DFT results

We ran r²SCAN on tetragonal La<sub>2</sub>MgPd<sub>3</sub>Zn<sub>4</sub> [P-4m2] and found that its color coordinate L* is 81, its a* value is 2, its colour coordinate b* is 9 and its CIELAB chroma C* is 10.

When hexagonal HoPdSn [P-62m] is calculated with r²SCAN, the color coordinate L* is 75, the a* value is 4, the colour coordinate b* is 5 and the CIELAB chroma C* is 6.

We ran r²SCAN on La3Mg3PdAu2 [P-62m] and found that its color coordinate L* is 82, its a* value is -2, its colour coordinate b* is 7 and its CIELAB chroma C* is 7.

When tetragonal CuAg<sub>2</sub>Zn [P4mm] is calculated with r²SCAN, the color coordinate L* is 96, the a* value is -5, the colour coordinate b* is 15 and the CIELAB chroma C* is 15.

When Pd6Au2Ga [P42/mnm] is calculated with r²SCAN, the color coordinate L* is 82, the a* value is 0.00, the colour coordinate b* is 6 and the CIELAB chroma C* is 6.

When tetragonal Ag<sub>4</sub>SbTe [P4/mmm] is calculated with r²SCAN, the color coordinate L* is 67, the a* value is 3, the colour coordinate b* is -3 and the CIELAB chroma C* is 5.

We ran r²SCAN on ScPd2Al [P63/mmc] and found that its color coordinate L* is 68, its a* value is 11, its colour coordinate b* is -8 and its CIELAB chroma C* is 13.

We ran r²SCAN on orthorhombic Y<sub>4</sub>RuSe<sub>3</sub> [Cmmm] and found that its color coordinate L* is 67, its a* value is -7, its colour coordinate b* is 1 and its CIELAB chroma C* is 7.

When tetragonal VNi<sub>3</sub>Ga<sub>2</sub> [P4/mmm] is calculated with r²SCAN, the color coordinate L* is 76, the a* value is -2, the colour coordinate b* is 2 and the CIELAB chroma C* is 3.

When Sr2AgGa2 [Amm2] is calculated with r²SCAN, the color coordinate L* is 74, the a* value is 10, the colour coordinate b* is 3 and the CIELAB chroma C* is 10.

When orthorhombic Y<sub>2</sub>MgRh<sub>2</sub> [Immm] is calculated with r²SCAN, the color coordinate L* is 74, the a* value is 3, the colour coordinate b* is 1 and the CIELAB chroma C* is 3.

We ran r²SCAN on tetragonal Y<sub>2</sub>PdAu [P4/mmm] and found that its color coordinate L* is 69, its a* value is 10, its colour coordinate b* is 15 and its CIELAB chroma C* is 18.

We ran r²SCAN on cubic Y<sub>3</sub>Mg<sub>3</sub>C [Fd-3m] and found that its color coordinate L* is 79, its a* value is 3, its colour coordinate b* is 6 and its CIELAB chroma C* is 7.

When cubic Hf<sub>4</sub>C<sub>3</sub>N [Pm-3m] is calculated with r²SCAN, the color coordinate L* is 64, the a* value is 1 and the colour coordinate b* is 0.00.

We ran r²SCAN on monoclinic Sc2ZrTiP4 [P2/m, #10] and found that its color coordinate L* is 69, its a* value is -2, its colour coordinate b* is 0.00 and its CIELAB chroma C* is 2.

When LaAuInGa [F-43m] is calculated with r²SCAN, the color coordinate L* is 85, the a* value is 0.00, the colour coordinate b* is 13 and the CIELAB chroma C* is 13.